LiNpO₂(PO₄) in P1̄, #2 by r²SCAN => spontaneous magnetization 0.097 T
V₂NiPt₉ in P4/mmm, #123 by r²SCAN => spontaneous magnetization 0.11 T, Fermi-level spin polarization -12 %
KRu2O8 in C2/m by r²SCAN => spontaneous magnetization 0.062 T, Fermi-level spin polarization 100 %
Sc6ZnIn3 in P21/m by r²SCAN => spontaneous magnetization 0.13 T, Fermi-level spin polarization 19 %
Y₃Cu in Pnma, #62 by r²SCAN => spontaneous magnetization 0.067 T, Fermi-level spin polarization 5 %
La8Ir4Pd in C2/m by r²SCAN => spontaneous magnetization 0.022 T, Fermi-level spin polarization 6 %
CaInPuBr₆ in P3̄1c, #163 by r²SCAN+U => spontaneous magnetization 0.17 T
CuAm₃GeS₇ in P6₃, #173 by r²SCAN => spontaneous magnetization 0.81 T, Fermi-level spin polarization 100 %
AlRuF6 in R-3 by r²SCAN => spontaneous magnetization 0.13 T
PuI₂Br in Immm, #71 by r²SCAN+rVV10 => spontaneous magnetization 0.35 T
BaCuAl₂ in R3̄m, #166 by r²SCAN => spontaneous magnetization 0.088 T, Fermi-level spin polarization -6 %
Ba5MgAu2 in I4/mcm by r²SCAN => spontaneous magnetization 0.002 T, Fermi-level spin polarization 26 %
ZrVFe₄ in F4̄3m, #216 by r²SCAN => spontaneous magnetization 0.83 T, Fermi-level spin polarization -30 %
Ca₆RhPd in C2/m, #12 by r²SCAN+rVV10 => spontaneous magnetization 0.007 T, Fermi-level spin polarization -2 %
Ti₁₂GaSn₃ in Pmmm, #47 by r²SCAN => spontaneous magnetization 0.12 T, Fermi-level spin polarization 21 %
Na₃U₂PuS₆ in C2/m, #12 by r²SCAN => spontaneous magnetization 0.45 T, Fermi-level spin polarization 100 %